Computed values

Crystal & Space group & Case & Method & Remark & Result \\
\hline
Cd4S2SeTe & R3m & +1.5% uniaxial deformation along [1-100] & PET-OMAD-S (machine-learned potential) & - & softest optical mode frequency at q = 0 (negative if unstable) 24.63 cm⁻¹ \\
Sc2CuAgSn2S6 & Cm & -1% uniaxial strain along [100] & DFT (PBEsol) & - & softest optical mode frequency at q = 0 (negative if unstable) 21.15 cm⁻¹ \\
CoC2N2S2 & C2/m & - & r2SCAN+rVV10 & - & softest optical mode frequency at q = 0 (negative if unstable) 140.1 cm⁻¹ \\
ZrAuIn & P-62m & - & PET-OMat-S (machine-learned potential) & - & softest optical mode frequency at q = 0 (negative if unstable) 20.49 cm⁻¹ \\
Ba2PtZnN & P4/mmm & - & SevenNet-l3i5 (machine-learned potential) & - & softest optical mode frequency at q = 0 (negative if unstable) 44.88 cm⁻¹ \\
ZnIn2Cl4 & C2/m & - & r2SCAN+rVV10 & - & softest optical mode frequency at q = 0 (negative if unstable) 30.96 cm⁻¹ \\
CuMoO4-III & - & - & r2SCAN meta-GGA & not the ground state & softest optical mode frequency at q = 0 (negative if unstable) 105.9 cm⁻¹ \\
GaIn6P2As5 & R3m & - & PET-OMat-S (machine-learned potential) & - & softest optical mode frequency at q = 0 (negative if unstable) 26.68 cm⁻¹ \\
CuZnCl3 & Cmc21 & - & HSE06+D3(BJ) & - & softest optical mode frequency at q = 0 (negative if unstable) -46.36 cm⁻¹ \\
GeSbSe3 & R-3 & - & rVV10 & - & softest optical mode frequency at q = 0 (negative if unstable) 34.52 cm⁻¹ \\
FeRh3Al2 & P4/mmm & +3% strain along the [100] axis, no transverse cell relaxation & SevenNet-l3i5 (machine-learned potential) & - & softest optical mode frequency at q = 0 (negative if unstable) 75.68 cm⁻¹ \\
Ba3Sr3O2Se4 & C2 & - & r2SCAN meta-GGA & - & softest optical mode frequency at q = 0 (negative if unstable) -99.08 cm⁻¹; orientationally averaged electronic relative permittivity ε_r,∞ 4.670; long-wavelength refractive index n_∞ averaged over polarisation directions 2.161 \\